Simulation summary

Cu₂CdSnS₄(001)/GaAs(110) stack, lattice match 2
functional: r2SCAN+rVV10
work of separation (WoS): 0.418 J/m²
shortest interfacial contact distance: 2.43 Å

hexagonal La(0001)/CaSO₄(001) stack
functional: r2SCAN+rVV10
shortest interfacial contact distance: 2.70 Å
interface dipole potential step ΔV: 1.01 eV

cubic manganese tantalum silicide (Mn₂TaSi) [Fm3̄m]
functional: r2SCAN
unscreened free-carrier plasma energy ħω_p: 3.16 eV
lowest plasmon energy ħω_pl: 0.80 eV
extent of the optically clear region above the plasmon energy: 0.00 eV
αs (opaque sample): 50 %
visible light transmittance of a 10 nm film: 14 %
average interband contribution to Im(ε) in the 800–2500 nm range: 6.6

rhombohedral Ta₃Nb₃Pt₂ intermetallic [R3̄], (2+2) SL
functional: PET-MAD-S 1.6 (machine-learned potential)
bulk elastic modulus: 180 GPa

Ir(111)–Zr-terminated SrZrO₃(010) (orthorhombic perovskite type) interface
functional: r2SCAN+rVV10
remark: this method failed a lab check: a work of adhesion's change between two substrates
interfacial cleavage energy: 1.55 J/m²
work of adhesion Wad (at most 2γ_metal): 1.55 J/m²
equilibrium contact angle: 118 °

hexagonal LaRhIn intermetallic [P6̄2m]
functional: r2SCAN
electric field gradient Vzz at La: 5.98 ×10²¹ V/m²
lanthanum electric field gradient (EFG) asymmetry parameter: 0.39
La quadrupolar coupling constant CQ (absolute value): 29.8 MHz
highest ν_NQR(La): 6.28 MHz
electric field gradient Vzz at In: 3.81 ×10²¹ V/m²
indium electric field gradient (EFG) asymmetry parameter: 0.05

tetragonal TiNb₂Ga intermetallic [P4/mmm]
functional: r2SCAN
average Bader volume of Ti: 11.4 Å³
average Bader volume of Nb: 18.1 Å³
average Bader volume of Ga: 19.4 Å³

orthorhombic calcium silver silicide (Ca₂AgSi₃) [Fmmm], positive charge carriers (holes)
functional: HSE06 + spin-orbit coupling
Seebeck coefficient at 300 K and a carrier concentration of 1e+18 cm⁻³: -3 μV K⁻¹
Seebeck coefficient at 300 K and a carrier concentration of 1e+19 cm⁻³: -3 μV K⁻¹
Seebeck coefficient at 300 K and a carrier concentration of 1e+20 cm⁻³: -3 μV K⁻¹
Seebeck coefficient at 300 K and a carrier concentration of 1e+21 cm⁻³: -3 μV K⁻¹

Pb3Mg2S3Se2 [R3m]
functional: r2SCAN
average electron effective mass: 0.31 m₀

tetragonal zinc tin sulfide (Zn₄SnS₅) [I4/mmm]
functional: PBEsol
calculated VBM–CBM gap: 0.0 eV

hexagonal Hf₉W₄Co intermetallic [P6₃/mmc]
functional: r2SCAN
remark: metallic, and in good metals electrons carry most of the heat
B/G: 2.53
compressional wave velocity: 4.02 km s⁻¹
transverse sound velocity: 2.04 km s⁻¹
Debye sound velocity vD: 2.29 km s⁻¹
θD: 253 K
minimum lattice thermal conductivity κ_min: 0.62 W m⁻¹ K⁻¹

orthorhombic CaB₂Se₆ [Cmce]
functional: r2SCAN+rVV10
elastic constant C44: 8.4 GPa
elastic constant C55: 8.5 GPa
elastic constant C66: 30.2 GPa

rhombohedral scandium hafnium titanium nitride (Sc₃Hf₃TiN₈) [R3̄m]
functional: r2SCAN
Drude plasma frequency: 3.80 eV
Fermi velocity vF (rms): 7.49 ×10⁵ m/s
ρλ: 25.6 ×10⁻¹⁶ Ω m²
lowest Drude plasma frequency: 3.79 eV
largest intraband plasma frequency: 3.81 eV
ρ0λ along the best axis: 25.3 ×10⁻¹⁶ Ω m²

orthorhombic Nb₂Ta₂AsN₃ [Pmm2]
functional: PBEsol
formation energy from the elements: -0.9 eV/atom

tellurium replacing silicon at the interface between MoSi₂(110) and Si(001), 1.12 × 10¹⁴ atoms per square centimeter
functional: r2SCAN
remark: an idealized interface; this method failed its lab check
electron Schottky barrier height shift, doped minus undoped: -0.37 eV

alpha-quartz SiO2 [P3221], Al on Si's site next to interstitial Cu
functional: HSE06
defect magnetic moment μ in the q = +1 state: 1 Bohr magnetons
defect magnetic moment μ in the q = 0 state: 0 Bohr magnetons

orthorhombic titanium iridium phosphide (TiIrP) [Pnma], neutral antisite P on the Ti sublattice, 24-atom cell, μi = μi(pure element)
functional: PBEsol
energy of formation: 3.7 eV

tetragonal WCo₂Al intermetallic [P4/mmm], (110) face, 9.6 Å thick
functional: HSE06
calculated VBM–CBM gap: 0.0 eV

vacancy-ordered double perovskite PdCs₂I₆, n-type conduction
functional: r2SCAN + spin-orbit coupling
remark: The undoped crystal's own electrons and holes change the coefficient by 10 μV/K or more up to 10¹⁹ per cm³ at 300 K, up to 10²⁰ at 600 K and up to 10²⁰ at 900 K, and the second set's often at heavier doping and lower temperature too. Those values hang on the gap, and on giving electrons and holes the same relaxation time. r2SCAN usually makes a gap too narrow. HSE06 gives these bands a gap of 0.40 eV
Seebeck coefficient at 600 K and a carrier concentration of 1e+18 cm⁻³: -70 μV K⁻¹
Seebeck coefficient at 600 K and a carrier concentration of 1e+19 cm⁻³: -77 μV K⁻¹
Seebeck coefficient at 600 K and a carrier concentration of 1e+20 cm⁻³: -117 μV K⁻¹
Seebeck coefficient at 600 K and a carrier concentration of 1e+21 cm⁻³: -44 μV K⁻¹

LiBaLuO3 [Cmcm]
functional: r2SCAN
average Bader charge of Li: 0.86 e
average Bader charge of Ba: 1.54 e
average Bader charge of Lu: 2.12 e
average Bader charge of O: -1.50 e

tetragonal VRh₄Zn₂In intermetallic [P4/mmm]
functional: r2SCAN
electric field gradient Vzz at In: -1.17 ×10²¹ V/m²
indium electric field gradient (EFG) asymmetry parameter: 0.00
In quadrupolar coupling constant CQ (absolute value): 21.9 MHz
highest ν_NQR(In): 3.65 MHz

Ca₃SnO(100) contacted by TaTe₂(201̄)
functional: r2SCAN+rVV10 with HSE06 band edges
remark: this method failed a lab check: a barrier's change between two metals on one substrate
barrier height ΦBn: 0.695 eV
barrier height ΦBp: -0.455 eV

epitaxial La2O3 on Si(111)
functional: r2SCAN with dielectric-dependent hybrid r2SCAN band edges
remark: this method failed its lab check
VBO (hole barrier): 2.32 eV
IPE barrier Φe: 3.88 eV

orthorhombic NbPtBe intermetallic [Pnma]
functional: r2SCAN
atomic volume: 14 A^3/atom

triclinic C₁₄H₁₅ClN₂O [P1̄]
functional: r2SCAN+rVV10
shortest H–O distance: 0.98 Å
shortest H–N distance: 1.02 Å
shortest C–H distance: 1.08 Å
shortest C–N distance: 1.32 Å
nearest-neighbour C–C distance: 1.37 Å
shortest H–Cl distance: 2.07 Å

cubic SrCu₅ intermetallic [F4̄3m]
functional: MS-B86bl
formation energy from the elements: 0.1 eV/atom

C9H10EuN3O9 [P-1]
functional: r2SCAN+rVV10
bulk elastic modulus: 24 GPa

rhombohedral InCdPSe(112̄0) surface [R3m]
functional: r2SCAN
surface energy σ: 0.5 J/m²

orthorhombic TiPtAu₂ intermetallic [Cmcm]
functional: EAM (force field)
bulk elastic modulus: 159 GPa

orthorhombic Y₃Pd₃Zn intermetallic [Cmcm]
functional: r2SCAN
real dielectric function ε1(633 nm): -6.7
imaginary relative permittivity (2nk) at 633 nm: 13

trirutile lithium hexafluorogermanate, H interstitial
functional: HSE06
remark: further charges may be stable
ε(+1/−1) − Ev: 6.34 eV
Ec − ε(+1/−1): 2.47 eV

orthorhombic Nb₁₁Ta intermetallic [Cmmm]
functional: PET-OMat-S (machine-learned potential)
atomic volume: 18 A^3/atom